Task: estimate the GGA-PBEsol result for LiAg2Ga3O6 (C2/m).
Answer: volume of the unit cell (24 atoms) 279.2 Å³ and volume per atom 11.63 Å³

Task: estimate the GGA-PBEsol result for TlF (Fm-3m).
Answer: volume of the unit cell 168.0 Å³, number of formula units Z 4 and volume per atom 21.00 Å³

Q: What does r²SCAN give for Tm2GaGe (P21/m)?
A: The volume of the unit cell is 175.8 Å³ and the number of atoms in the cell is 8.

Q: What does r2SCAN+rVV10 give for monoclinic Au₂Ir₂Te₅ (gold iridium telluride) (P2₁/m)?
A: The volume of the unit cell (18 atoms) is 426.1 Å³.

Q: What does GGA-PBE give for alpha-GeTe (R3m)?
A: The volume of the unit cell (hexagonal axes, Z = 3) is 172.4 Å³.

Task: estimate the HSE result for triclinic BeZn₃Cd₆S₂Te₈ (P1).
Answer: volume of the unit cell 593.0 Å³ and number of formula units Z 1

Task: estimate the r²SCAN result for monoclinic BaScAgSe₃ (barium scandium silver selenide) (P2₁/m).
Answer: volume of the unit cell 313.3 Å³, number of atoms in the cell 12 and volume per atom 26.11 Å³

Q: What does rigid-ion Morse (force field) give for cubic perovskite BaTiO₃?
A: The volume of the unit cell is 64.12 Å³ and the number of atoms in the cell is 5.